First-principles data

r2SCAN meta-GGA predicts that orthorhombic SrNiGa₂ intermetallic in Cmcm has a reflectance (450 nm) of 39 %, a reflectance (550 nm) of 41 %, a reflectance (633 nm) of 53 % and a reflectance (650 nm) of 55 %.

r2SCAN meta-GGA predicts that orthorhombic Ca₄PdZn₃ intermetallic in Pmm2 has a reflectance (450 nm) of 59 %, a reflectance (550 nm) of 70 %, a reflectance (633 nm) of 68 % and a reflectance (650 nm) of 70 %.

r2SCAN meta-GGA gives tetragonal LaAg₂In₂ intermetallic in I4/mmm a reflectance (450 nm) of 51 %, a reflectance (550 nm) of 46 %, a reflectance (633 nm) of 57 % and a reflectance (650 nm) of 58 %.

r2SCAN meta-GGA gives tetragonal yttrium titanium germanide YTiGe in I4/mmm a reflectance (450 nm) of 42 %, a reflectance (550 nm) of 48 %, a reflectance (633 nm) of 48 % and a reflectance (650 nm) of 48 %.

r2SCAN+U predicts that BaSrFe2O6 in P4/mmm has a reflectance (450 nm) of 36 %, a reflectance (550 nm) of 27 %, a reflectance (633 nm) of 25 % and a reflectance (650 nm) of 25 %.

r2SCAN meta-GGA predicts that cubic platinum rhodium telluride PtRh₅Te₈ in F-43m has a reflectance (450 nm) of 45 %, a reflectance (550 nm) of 50 %, a reflectance (633 nm) of 52 % and a reflectance (650 nm) of 51 %.

r2SCAN meta-GGA predicts that ScPtSi3 in Cmmm has a reflectance (450 nm) of 50 %, a reflectance (550 nm) of 47 %, a reflectance (633 nm) of 51 % and a reflectance (650 nm) of 51 %.

r2SCAN meta-GGA gives orthorhombic LaPt₂Au₁₀ intermetallic in Fmmm a reflectance (450 nm) of 54 %, a reflectance (550 nm) of 56 %, a reflectance (633 nm) of 58 % and a reflectance (650 nm) of 59 %.

r2SCAN meta-GGA predicts that orthorhombic Hf₃RhCu₂ intermetallic in Cmmm has a reflectance (450 nm) of 38 %, a reflectance (550 nm) of 54 %, a reflectance (633 nm) of 59 % and a reflectance (650 nm) of 60 %.

r2SCAN meta-GGA gives orthorhombic Ca₃Au₄Sn₄ intermetallic in Immm a reflectance (450 nm) of 55 %, a reflectance (550 nm) of 55 %, a reflectance (633 nm) of 58 % and a reflectance (650 nm) of 59 %.

r2SCAN meta-GGA gives orthorhombic YCoAl₂ intermetallic in Cmcm a reflectance (450 nm) of 54 %, a reflectance (550 nm) of 51 %, a reflectance (633 nm) of 51 % and a reflectance (650 nm) of 52 %.

r2SCAN meta-GGA gives monoclinic Pd₈GaBi₂ intermetallic in C2/m a reflectance (450 nm) of 54 %, a reflectance (550 nm) of 59 %, a reflectance (633 nm) of 62 % and a reflectance (650 nm) of 62 %.

r2SCAN meta-GGA predicts that Sr3Cu4As4 in P-3m1 has a reflectance (450 nm) of 31 %, a reflectance (550 nm) of 41 %, a reflectance (633 nm) of 35 % and a reflectance (650 nm) of 33 %.

r2SCAN+rVV10 predicts that hexagonal SrBi intermetallic in P6₃/mmc has a reflectance (450 nm) of 44 %, a reflectance (550 nm) of 41 %, a reflectance (633 nm) of 36 % and a reflectance (650 nm) of 43 %.

r2SCAN meta-GGA gives tetragonal TiTa₂Pt intermetallic in P4₂/mmc a reflectance (450 nm) of 63 %, a reflectance (550 nm) of 65 %, a reflectance (633 nm) of 66 % and a reflectance (650 nm) of 66 %.

r2SCAN meta-GGA predicts that tetragonal PdIn₂ intermetallic in I4/mcm has a reflectance (450 nm) of 62 %, a reflectance (550 nm) of 57 %, a reflectance (633 nm) of 70 % and a reflectance (650 nm) of 72 %.

r2SCAN meta-GGA predicts that monoclinic barium indium germanide Ba₂In₂Ge in C2/m has a reflectance (450 nm) of 43 %, a reflectance (550 nm) of 45 %, a reflectance (633 nm) of 44 % and a reflectance (650 nm) of 45 %.

r2SCAN meta-GGA gives tetragonal Ti₂Ni₂Rh₂GaAl in P-4m2 a reflectance (450 nm) of 50 %, a reflectance (550 nm) of 55 %, a reflectance (633 nm) of 50 % and a reflectance (650 nm) of 50 %.

r2SCAN meta-GGA gives orthorhombic lanthanum yttrium rhodium boride LaYRh₆B₄ in Pmmm a reflectance (450 nm) of 45 %, a reflectance (550 nm) of 50 %, a reflectance (633 nm) of 56 % and a reflectance (650 nm) of 58 %.

r2SCAN meta-GGA predicts that tetragonal yttrium silver arsenide YAgAs₂ in I4/mmm has a reflectance (450 nm) of 44 %, a reflectance (550 nm) of 46 %, a reflectance (633 nm) of 48 % and a reflectance (650 nm) of 48 %.

r2SCAN+rVV10 predicts that hexagonal SrAuBi intermetallic in P6₃/mmc has a reflectance (450 nm) of 56 %, a reflectance (550 nm) of 55 %, a reflectance (633 nm) of 55 % and a reflectance (650 nm) of 55 %.

r2SCAN meta-GGA predicts that orthorhombic Sr₄AlSn₃ intermetallic in Pmm2 has a reflectance (450 nm) of 41 %, a reflectance (550 nm) of 46 %, a reflectance (633 nm) of 41 % and a reflectance (650 nm) of 40 %.

r2SCAN meta-GGA predicts that hexagonal Zr₃Ni₂PtZn₃ intermetallic in P-62m has a reflectance (450 nm) of 54 %, a reflectance (550 nm) of 59 %, a reflectance (633 nm) of 55 % and a reflectance (650 nm) of 54 %.

r2SCAN meta-GGA predicts that tetragonal CaBi(AsO₄)₂ in I-4 has a reflectance (450 nm) of 10 %, a reflectance (550 nm) of 10 %, a reflectance (633 nm) of 10 % and a reflectance (650 nm) of 9 %.

r2SCAN meta-GGA gives Pd3Hg in I4/mmm a reflectance (450 nm) of 53 %, a reflectance (550 nm) of 59 %, a reflectance (633 nm) of 64 % and a reflectance (650 nm) of 64 %.

r2SCAN meta-GGA predicts that rhombohedral titanium tungsten carbide Ti₄WC₅ in R-3m has a reflectance (450 nm) of 45 %, a reflectance (550 nm) of 43 %, a reflectance (633 nm) of 40 % and a reflectance (650 nm) of 40 %.

r2SCAN meta-GGA predicts that hexagonal magnesium platinum indium germanide Mg₄Pt₂InGe in P-6m2 has a reflectance (450 nm) of 46 %, a reflectance (550 nm) of 54 %, a reflectance (633 nm) of 61 % and a reflectance (650 nm) of 61 %.

r2SCAN meta-GGA predicts that MgCu6Si2 in P4/mmm has a reflectance (450 nm) of 53 %, a reflectance (550 nm) of 55 %, a reflectance (633 nm) of 63 % and a reflectance (650 nm) of 65 %.

r2SCAN meta-GGA gives orthorhombic yttrium platinum silicide Y₄Pt₃Si in Pmm2 a reflectance (450 nm) of 47 %, a reflectance (550 nm) of 48 %, a reflectance (633 nm) of 50 % and a reflectance (650 nm) of 50 %.

r2SCAN meta-GGA predicts that orthorhombic Pd₅Pt₆Bi intermetallic in Immm has a reflectance (450 nm) of 62 %, a reflectance (550 nm) of 68 %, a reflectance (633 nm) of 70 % and a reflectance (650 nm) of 70 %.

r2SCAN meta-GGA predicts that tetragonal MnRhAl₂ intermetallic in P4/mmm has a reflectance (450 nm) of 43 %, a reflectance (550 nm) of 45 %, a reflectance (633 nm) of 50 % and a reflectance (650 nm) of 51 %.

r2SCAN meta-GGA gives hexagonal magnesium iridium boride MgIrB in P-6m2 a reflectance (450 nm) of 53 %, a reflectance (550 nm) of 40 %, a reflectance (633 nm) of 65 % and a reflectance (650 nm) of 72 %.